Computed values

With DFT-LDA, we obtain for the (104) surface of CaRh2Ge2 (space group I4/mmm) a surface energy σ of 1.42 J m-2.
With r2SCAN meta-GGA, we obtain for NdGeSi (space group Imma) a reflectance at a wavelength of 450 nm of 53 %, a reflectance at a wavelength of 550 nm of 58 %, a reflectance at a wavelength of 633 nm of 61 % and a reflectance at a wavelength of 650 nm of 61 %.
Calculations on SrRh2Ga3 (space group Cmcm) with r2SCAN meta-GGA yield a mean Bader atomic volume of strontium of 19.4 Å³, a mean Bader atomic volume of rhodium of 20.6 Å³ and a mean Bader atomic volume of gallium of 17.1 Å³.
With r2SCAN meta-GGA, we obtain for RhPtAgIn (space group F-43m) an orbital-resolved DOS at E_F for Rh 4d (eV⁻¹ per Rh atom) of 0.35, an orbital-resolved DOS at E_F for Pt 5d (eV⁻¹ per Pt atom) of 0.11, an orbital-resolved DOS at E_F for Ag 4d (eV⁻¹ per Ag atom) of 0.062, an orbital-resolved DOS at E_F for In 5s (eV⁻¹ per In atom) of 0.029 and an orbital-resolved DOS at E_F for In 5p (eV⁻¹ per In atom) of 0.14.
With r2SCAN meta-GGA, we obtain for CaLa3In12 (space group P4/mmm) a modulus of rigidity (G) of 28.0 GPa, an E-modulus of 71.1 GPa, a Poisson ratio of 0.27, a density of 7.11 g/cm^3, a bulk modulus of elasticity of 51.1 GPa and an A^U of 0.09.
With DFT (PBEsol), we obtain for BeZn4Se4Te (space group Cm) a lowest Γ-point phonon frequency excluding acoustic modes (imaginary reported as negative) of 50.32 cm⁻¹.
In the lab, Ti (Im-3m) shows a shear modulus of 15.3 GPa (β (bcc), 1273 K, average computed from measured single-crystal constants). In the lab, Ti (P63/mmc) shows a Young's modulus of 103 GPa. In the lab, Ti (hcp, P63/mmc) shows a Poisson's ratio of 0.321. With PET-OMat-S (machine-learned potential), we obtain for Ti (space group Im-3m) (remark: doubtful: the cell is unstable against strain in DFT) a polycrystalline shear modulus in the Voigt-Reuss-Hill approximation of 13.35 GPa, a Young's modulus E in the Hill approximation of 38.23 GPa, an elastic stiffness c11 of 97.62 GPa, an elastic stiffness c12 of 92.07 GPa, an elastic stiffness c44 of 32.41 GPa and a ν_VRH of 0.432.
With r²SCAN shifted to the HSE06 gap, we obtain for K3AgO2 (space group Ibam) a RI (long-wavelength limit) of 1.86, a clamped-ion dielectric permittivity ε(∞) of 3.45, a refractive index at 589 nm of 1.93, a static electronic birefringence of 0.033, a birefringence Δn at 589 nm of 0.035 and an Abbe number of 16.
With r2SCAN meta-GGA, we obtain for the complex formed by a La substitutional on Al and an O interstitial in α-aluminium oxide a metastable ε(1-/0) − E_v of 3.81 eV and a metastable ε(2-/1-) − E_v of 3.07 eV.
Calculations on SrAu2O2 (space group I41/amd) with r²SCAN shifted to the HSE06 gap + SOC yield a calculated E_onset − E_g of 0.08 eV, a direct absorption edge (α = 10 μm⁻¹) of 2.72 eV, a 589 nm absorption coefficient due to k-conserving transitions of 3.2 per μm and an ideal solar cell efficiency η (thickness L = 0.5 μm, direct absorption) of 24.8 %.
Calculations on a F substitutional on Se in ordered AgIn0.5Ga0.5Se2 (space group I-4) (in the growth that favours it most) with r²SCAN+rVV10 with HSE06 band edges yield a formation energy with the Fermi level at midgap of 1.28 eV.
With SevenNet-l3i5 (machine-learned potential), we obtain for AlGa3GeO8 (space group Cm) an average volume per atom of 11.0 Å³/atom.
Calculations on RuPt2 (space group I4/mmm) with DFT (PBEsol) yield a bulk resistivity at room temperature of 9.7 μΩ cm.
With HSE06 hybrid DFT, we obtain for a-Al–Ta–Si–O (16.6 at.% Al, 9.7 at.% Ta, 8.3 at.% Si and 65.5 at.% O) (remark: a learned potential made the glass) a calculated bandgap with tail states of 4.873 eV.
Calculations on SrClBr (space group R-3m) with r2SCAN meta-GGA (remark: without LO-TO splitting) yield a top zone-centre optical mode of 176 cm⁻¹.
Calculations on a neutral Si vacancy in Sr3Fe3NbSi2O14 (space group P321) (Si-rich) with r²SCAN+U yield a total moment difference (final − initial) of 0.0 Bohr magnetons.
With r²SCAN+rVV10, we obtain for Ac(OH)2I (space group P21/m) an effective electron mass m*_e (∥ [101]) of 0.44 m_e, an effective mass of electrons along the crystallographic b axis of 0.45 m_e and an electron mass 10° off the [10−1] direction of 1.4 m_e.
With HSE06 hybrid DFT, we obtain for Tl3IrF6 (space group Immm) a calculated electronic band gap of 3.35 eV.
Calculations on lithium metaplumbate (space group C2/c) with DFT (PBEsol) yield a lowest Γ-point phonon frequency excluding acoustic modes (imaginary reported as negative) of 58.30 cm⁻¹, a mean κ_lat (T = 300 K) of 5.923 W/(m·K) and a κ_l,avg (300 K, no isotope scattering) of 5.941 W/(m·K).
Calculations on MoCuAl4 (space group R-3m) with DFT (PBEsol) yield a lowest Γ-point phonon frequency excluding acoustic modes (imaginary reported as negative) of 146.4 cm⁻¹.
Calculations on CuPd2O5 (space group C2/c) with r²SCAN+U yield a valence band edge splitting ΔE_v between spin channels of 0.21 eV and an absolute difference between majority- and minority-spin CBM energies of 0.04 eV.
Calculations on KTlFe2Br8 (space group P-1) with r²SCAN+U+rVV10 shifted to the HSE06 gap yield a refractive index at 589 nm in a direction 26° from the b axis of 1.98, a RI at 589 nm (51° from the c axis) of 2.03 and a RI at 589 nm (41° from the c axis) of 2.06.
With r2SCAN meta-GGA, we obtain for V4W2Al3C3 (space group C2/c) a CIELAB lightness of 70, a CIELAB a* (+ red, − green) of 6, a CIELAB yellow-blue coordinate b* of -7 and a CIELAB chroma C* of 10.
Calculations on CoNiB (space group Fdd2) with r2SCAN meta-GGA yield a formation enthalpy of -0.12 eV per atom.
Calculations on a vacancy on the Ba sublattice in BaZn2Si2O7 (space group Cmcm) with r²SCAN with HSE06 band edges (remark: further charges may be stable) yield a 300 K emission peak width (FWHM) for capture of a CBM electron by the -1 charge state of 0.78 eV.
Calculations on a vacancy on the Cd sublattice in ordered Mg0.75Cd0.25Te (space group P-43m) with r²SCAN+rVV10 with HSE06 band edges yield a zero-phonon line energy E_ZPL for capture of an electron by the defect with charge -1 of 1.33 eV, a reorganization energy for electron capture by the q = -1 defect of 0.29 eV, an average phonon energy for electron capture in charge state -1 of 26 meV, a HR factor S, lower limit (e⁻ capture, charge state -1) of 11.5, a classical activation energy for non-radiative electron capture by a centre of charge -1 of 0.91 eV and a luminescence band maximum for radiative capture of an electron by the defect with charge -1 of 1.04 eV.
With r2SCAN meta-GGA, we obtain for HfZn2Ge2 (space group Cmcm) a volume-specific absorption cross-section σ_abs/V of a small sphere in H₂O (400–700 nm) of 9.6 μm²/μm³ and a volume-specific absorption cross-section σ_abs/V of a small sphere in H₂O (700–1350 nm) of 3.4 μm²/μm³.
Measurements on PdB2O4 (I-42d) find a density of 4.92 g/cm³ (CuB2O4 type, single crystal, calculated from lattice parameters, X-ray). With r2SCAN meta-GGA, we obtain for PdB2O4 (space group I-42d) an energy above the convex hull of 0.0 meV/atom, a cohesive energy of 5.97 eV per atom and a density of 4.91 g/cm^3.
With r2SCAN meta-GGA, we obtain for LaRhAu (space group Pmma) a g(E_F) of 0.58 per eV per atom.
With r2SCAN meta-GGA, we obtain for barium hexafluorostannate (space group R-3) a CBM effective mass of 0.66 m_e.
Calculations on the (102) facet of ScSbTe3 (space group Pnma) (outermost layer Te, subsurface Sc, from the bulk band edges) with r²SCAN+rVV10 yield a surface electron affinity (EA) of 4.22 eV.
With r2SCAN meta-GGA, we obtain for Y4Ru3Pt (space group Pmmm) an electron occupation of the 4d subshell per yttrium atom of 2.0, an occupied Y 4d band centre relative to E_F of -2.01 eV, an electron occupation of the 4d subshell per ruthenium atom of 7.5, an occupied Ru 4d band centre relative to E_F of -1.46 eV, an electron occupation of the 5d subshell per platinum atom of 9.0 and an occupied Pt 5d band centre relative to E_F of -3.44 eV.